DFT results

When Ca3AgAu2 (P4/mmm, #123) is calculated with r2SCAN, the reflectance (450 nm) is 48 %, the reflectance (550 nm) is 52 %, the reflectance (633 nm) is 53 % and the reflectance (650 nm) is 55 %.
When Zr6AuIn (P4/mmm, #123) is calculated with r2SCAN, the reflectance (450 nm) is 51 %, the reflectance (550 nm) is 60 %, the reflectance (633 nm) is 66 % and the reflectance (650 nm) is 67 %.
We ran r2SCAN on NbVSi (Pnma, #62) and found that its reflectance (450 nm) is 51 %, its reflectance (550 nm) is 51 %, its reflectance (633 nm) is 55 % and its reflectance (650 nm) is 55 %.
We ran r2SCAN on MgRh3Ge7 (R-3c) and found that its reflectance (450 nm) is 51 %, its reflectance (550 nm) is 52 %, its reflectance (633 nm) is 54 % and its reflectance (650 nm) is 54 %.